Computed values

AsP5Sc6 in C2/m by r2SCAN => hull distance 3 meV atom⁻¹, cohesive energy (E_coh) 5.34 eV atom⁻¹, DOS at EF 0.11 per eV per atom, bare linear specific-heat coefficient γb 3.0 mJ/(mol K²), crystal density 3.62 g/cm3
magnesium rhodium germanide (MgRh2Ge) in P4/mmm by r2SCAN => hull distance 21 meV atom⁻¹, cohesive energy (E_coh) 4.74 eV atom⁻¹, DOS at EF 0.41 per eV per atom, bare linear specific-heat coefficient γb 3.84 mJ/(mol K²), crystal density 9.03 g/cm3
cesium sodium lead phosphide (Cs2NaPbP2) in Ibam by r2SCAN+rVV10 => hull distance 93 meV atom⁻¹, cohesive energy (E_coh) 2.57 eV atom⁻¹, DOS at EF 0.28 per eV per atom, bare linear specific-heat coefficient γb 3.96 mJ/(mol K²), crystal density 4.75 g/cm3, SOC-corrected formation energy -0.406 eV atom⁻¹
scandium copper telluride (Sc5Cu2Te) in I4/mcm by r2SCAN => hull distance 2 meV atom⁻¹, cohesive energy (E_coh) 4.27 eV atom⁻¹, DOS at EF 0.42 per eV per atom, bare linear specific-heat coefficient γb 7.92 mJ/(mol K²), crystal density 4.86 g/cm3, SOC-corrected formation energy -0.489 eV atom⁻¹
Sr3PtAu in P21/c by r2SCAN => hull distance 16 meV atom⁻¹, cohesive energy (E_coh) 3.64 eV atom⁻¹, DOS at EF 0.51 per eV per atom, bare linear specific-heat coefficient γb 6.05 mJ/(mol K²), crystal density 6.62 g/cm3, SOC-corrected formation energy -0.714 eV atom⁻¹
titanium oxide (Ti6O) in P-31c by r2SCAN => hull distance 0.0 meV atom⁻¹, cohesive energy (E_coh) 5.31 eV atom⁻¹, DOS at EF 0.53 per eV per atom, bare linear specific-heat coefficient γb 8.75 mJ/(mol K²), crystal density 4.73 g/cm3
La-Pd-Au compound La3Pd2Au3 in Cmcm by r2SCAN => hull distance 0.0 meV atom⁻¹, cohesive energy (E_coh) 4.68 eV atom⁻¹, DOS at EF 0.51 per eV per atom, bare linear specific-heat coefficient γb 9.60 mJ/(mol K²), crystal density 10.52 g/cm3, SOC-corrected formation energy -0.909 eV atom⁻¹
Y-Sc-Ag compound Y5ScAg6 in Cmmm by r2SCAN => hull distance 8 meV atom⁻¹, cohesive energy (E_coh) 3.79 eV atom⁻¹, DOS at EF 0.63 per eV per atom, bare linear specific-heat coefficient γb 17.9 mJ/(mol K²), crystal density 6.79 g/cm3
cesium iridium oxide (Cs8Ir3O8) in C2/m by r2SCAN+rVV10 => hull distance 96 meV atom⁻¹, cohesive energy (E_coh) 3.96 eV atom⁻¹, DOS at EF 0.50 per eV per atom, bare linear specific-heat coefficient γb 22.6 mJ/(mol K²), crystal density 5.77 g/cm3, SOC-corrected formation energy -1.234 eV atom⁻¹
Li-Al-Sn compound Li9Al4Sn5 in P-3m1 by r2SCAN => hull distance 112 meV atom⁻¹, cohesive energy (E_coh) 2.70 eV atom⁻¹, DOS at EF 0.20 per eV per atom, bare linear specific-heat coefficient γb 8.3 mJ/(mol K²), crystal density 3.65 g/cm3, SOC-corrected formation energy -0.205 eV atom⁻¹
platinum indium bismuth selenide (PtIn2Bi2Se2) in C2/m by r2SCAN+rVV10 => hull distance 60 meV atom⁻¹, cohesive energy (E_coh) 3.56 eV atom⁻¹, DOS at EF 0.34 per eV per atom, bare linear specific-heat coefficient γb 5.53 mJ/(mol K²), crystal density 8.96 g/cm3, SOC-corrected formation energy -0.428 eV atom⁻¹
nickel arsenide (Ni2As) in Cmc21 by r2SCAN => hull distance 10 meV atom⁻¹, cohesive energy (E_coh) 4.30 eV atom⁻¹, DOS at EF 0.34 per eV per atom, bare linear specific-heat coefficient γb 2.37 mJ/(mol K²), crystal density 8.72 g/cm3